Computed values

1. nickel trifluoride (R-3, No. 148): r2SCAN+U unit cell volume (hexagonal axes) 257.3 Å³, number of formula units Z 6
2. Ti2Zr2N3 (C2/m, No. 12): r2SCAN meta-GGA unit cell volume 172.3 Å³, number of atoms in the cell 14
3. SnCdGe2As4 (I-4, No. 82): vdW-DF3-opt1 unit cell volume (Z = 2) 429.1 Å³
4. HfSiC2 (Pmc21): PET-OMat-S (machine-learned potential) unit cell volume 102.3 Å³, number of formula units Z 2
5. SrFeAlTiN2 (P21/m): GGA-PBEsol unit cell volume (Z = 2) 170.2 Å³
6. rocksalt lithium chloride (Fm-3m, No. 225): BEEF-vdW unit cell volume (8 atoms) 136.5 Å³
7. TiZnCu2S4 (I-42m, No. 121): r2SCAN meta-GGA unit cell volume (Z = 2) 301.2 Å³
8. TaMo (Pm-3m): r2SCAN+rVV10 unit cell volume 32.98 Å³, number of formula units Z 1
9. Ag2Cs3F6 (I4/mmm, No. 139): r2SCAN+rVV10 unit cell volume 451.9 Å³, number of atoms in the cell 22
10. Heusler SnCo2Fe (Fm-3m, No. 225): r2SCAN+rVV10 unit cell volume 209.8 Å³, number of atoms in the cell 16
11. NdAlO3 (R-3c): GGA-PBEsol unit cell volume (hexagonal axes, Z = 6) 316.2 Å³, volume per atom 10.54 Å³
12. Sn2Rb2O3 (Pnma, No. 62): r2SCAN+rVV10 unit cell volume (28 atoms) 683.5 Å³
13. SrMnSi2O6 (C2/c): r2SCAN+U unit cell volume 484.4 Å³, number of formula units Z 4, volume per atom 12.11 Å³
14. In5GaAl2N8 (Pm): DFT-LDA unit cell volume 213.0 Å³, number of atoms in the cell 16
15. In5As4Sb (Imm2, No. 44): r2SCAN meta-GGA unit cell volume 595.3 Å³, number of formula units Z 2
16. Bi2NbO4(AsO4) (I-4): r2SCAN meta-GGA unit cell volume 313.7 Å³, number of atoms in the cell 24
17. InTaRh2 (I4/mmm, No. 139): r2SCAN meta-GGA unit cell volume (Z = 2) 127.7 Å³, volume per atom 15.96 Å³
18. Y5As (R-3m): r2SCAN+D3(BJ)-ATM unit cell volume (hexagonal axes, 18 atoms) 567.7 Å³, volume per atom 31.54 Å³
19. GaNbSc (P4/nmm, No. 129): rev-vdW-DF2 (remark: doubtful: the cell isn't fully relaxed) unit cell volume (6 atoms) 114.8 Å³
20. NiCoAl (Cmcm): GGA-PBEsol unit cell volume (Z = 4) 135.3 Å³
21. In3AlAs2Sb2 (Cmm2): r2SCAN meta-GGA unit cell volume 482.9 Å³, number of formula units Z 2, volume per atom 30.18 Å³
22. double perovskite NbAlCa2O6: r2SCAN meta-GGA unit cell volume (20 atoms) 221.2 Å³
23. lead sulfide (R-3m, No. 166): rev-vdW-DF2 unit cell volume (hexagonal axes, Z = 9) 482.4 Å³, volume per atom 26.80 Å³
24. Al2CuSeTe3 (P1, No. 1): GGA-PBEsol unit cell volume (Z = 1) 188.5 Å³